DFT results

CoCuSn4 (space group R-3m) by PBEsol+DMFT → electronic specific heat coefficient C$_{el}$/T 7.062 mJ/(mol K²)
Co2 Ge1 Ru1 Si2 (space group #38) by PBEsol+DMFT → electronic specific heat coefficient C$_{el}$/T 19.188 mJ/(mol K²)